Calculated properties

tetragonal intermetallic Ta$_3$WMo$_2$ (space group P4/mmm) by r2SCAN meta-GGA -> worst-axis ρ$_{0λ}$ 8.88 ×10⁻¹⁶ Ω m²
YbTa2B6 (space group P6/mmm) by r2SCAN meta-GGA -> worst-axis ρ$_{0λ}$ 30.1 ×10⁻¹⁶ Ω m²
orthorhombic intermetallic Rh$_2$Ir$_3$Pt$_2$ (space group Cmmm) by r2SCAN meta-GGA -> worst-axis ρ$_{0λ}$ 9.46 ×10⁻¹⁶ Ω m²
tetragonal intermetallic Pd$_5$CuAg$_4$ (space group P4/mmm) by r2SCAN meta-GGA -> worst-axis ρ$_{0λ}$ 14.5 ×10⁻¹⁶ Ω m²
tetragonal ScMn$_4$P$_2$ (scandium manganese phosphide) (space group P4$_2$/mnm) by r2SCAN meta-GGA -> worst-axis ρ$_{0λ}$ 37.5 ×10⁻¹⁶ Ω m²
orthorhombic intermetallic BaRhSn$_4$ (space group Cmcm) by r2SCAN meta-GGA -> worst-axis ρ$_{0λ}$ 23.8 ×10⁻¹⁶ Ω m²
tetragonal intermetallic LaSc$_4$ (space group I4/m) by r2SCAN meta-GGA -> worst-axis ρ$_{0λ}$ 19.8 ×10⁻¹⁶ Ω m²
tetragonal intermetallic TaMnRuAl (space group P4mm) by r2SCAN meta-GGA -> worst-axis ρ$_{0λ}$ 71.0 ×10⁻¹⁶ Ω m²
tetragonal intermetallic Y$_3$Zn$_2$ (space group P4/mmm) by r2SCAN meta-GGA -> worst-axis ρ$_{0λ}$ 45.2 ×10⁻¹⁶ Ω m²
rhombohedral intermetallic Sr$_4$Pt$_2$Ag (space group R$\bar{3}$m) by r2SCAN meta-GGA -> worst-axis ρ$_{0λ}$ 24.3 ×10⁻¹⁶ Ω m²
tetragonal intermetallic Ca$_2$Pd$_4$AlSn$_3$ (space group P$\bar{4}$m2) by r2SCAN meta-GGA -> worst-axis ρ$_{0λ}$ 21.1 ×10⁻¹⁶ Ω m²
tetragonal Ru$_2$SiB$_2$ (space group I4/mmm) by r2SCAN meta-GGA -> worst-axis ρ$_{0λ}$ 41.7 ×10⁻¹⁶ Ω m²